AgAlSe2 (P42/m) by r²SCAN -> lowest optical phonon at the zone centre (negative if imaginary) 32.80 cm⁻¹
Hf2SnC (R-3m) by r²SCAN -> field gradient Vzz (Hf) 7.30 ×10²¹ V/m², field gradient's asymmetry (Hf) 0.00, quadrupole coupling size (Hf) 595 MHz, highest NQR line (Hf) 127 MHz, field gradient Vzz (Sn) -29.7 ×10²¹ V/m², field gradient's asymmetry (Sn) 0.00
Ni2Zn2Ga (C2/m) by r²SCAN -> absorption of a small sphere in water (400 to 700 nm) 17 μm²/μm³, absorption of a small sphere in water (700 to 1350 nm) 5.9 μm²/μm³
Zn3Ga3Al (P63/m) by r²SCAN -> unscreened plasma energy of free electrons 9.63 eV, least unscreened plasma energy over polarisations 9.48 eV, lowest plasmon 13.60 eV, plasmonic quality −ε1/ε2 at 633 nm 4.8, sunlight absorbed by an opaque piece 5 %, daylight through a 10 nm film 10 %
BaMg2PtSi (I4mm) by r²SCAN -> states at the Fermi level 0.40 per eV per atom
W2Co6Al3Cu (I4mm) by EAM (force field) -> elastic Debye temperature 296.6 K
BaMgO2 (Cmcm), Mg(i) by r²SCAN with HSE06 band edges (remark: further charges may be stable) -> unpaired electrons (charge +2) 0.00, unpaired electrons (charge +1) 1, unpaired electrons (charge 0) 0.00
C16H14O4 (P-1) by r²SCAN+rVV10 -> mean Bader charge (C) 0.19 e, mean Bader charge (H) 0.13 e, mean Bader charge (O) -1.20 e
CdB2GeO6 (R-3) by SevenNet-0 (machine-learned potential) (remark: without LO-TO splitting) -> highest zone-center phonon frequency 1186 cm⁻¹
antifluorite Li2S (Fm-3m) by r²SCAN -> r2SCAN gap without the coupling 3.87 eV
HgBe3S2Se2 (Pmm2) by BLYP (remark: doubtful: it includes the strain energy of another functional's geometry) -> formation energy -0.69 eV per atom
Ti4FeCo (F-43m) by r²SCAN -> formation energy -0.16 eV per atom